| Crystal | Symmetry | Method | Result |
|---|---|---|---|
| Ti₃Ni₂AgAl₁₅ | Cm | PBEsol | unit-cell volume 652.0 Å³; number of formula units Z 2; volume per atom 15.52 Å³ |
| Ge₆SSe₅ | P2/m | PBE | unit-cell volume (12 atoms) 267.2 Å³ |
| NdBiSbO₄Br | I4/mmm | PBEsol | unit-cell volume (32 atoms) 538.4 Å³ |
| Mg3Al5 | P2/m | PBEsol | unit-cell volume 145.9 Å³; number of formula units Z 1 |
| TaIr₅ | C2/m | BLYP | unit-cell volume (12 atoms) 187.7 Å³; volume per atom 15.64 Å³ |
| NbWSe₄ | P-6m2 | optB88-vdW | unit-cell volume 132.9 Å³; number of atoms in the cell 6; volume per atom 22.15 Å³ |
| CsBiTa₂O₇ | Amm2 | r2SCAN | unit-cell volume (22 atoms) 351.1 Å³; volume per atom 15.96 Å³ |
| LaNiCuSi2 | P4/nmm | r2SCAN | unit-cell volume 165.0 Å³; number of formula units Z 2 |